First-principles data

| formula | symmetry | functional | result |
|---|---|---|---|
| silicon-doped GaSb with a dopant concentration of 10^20.38 cm⁻³, grown at 700 °C and anion share 0 | - | VASP (PBEsol) | log10 of the free hole concentration p in cm⁻³ 20.38; dopant supersaturation -0.0411 eV |
| scandium arsenate | #88 | r2SCAN meta-GGA | density 4.93 g/cm3; E_hull (compound itself excluded from the hull) 10 meV atom⁻¹; E_coh 5.51 eV atom⁻¹ |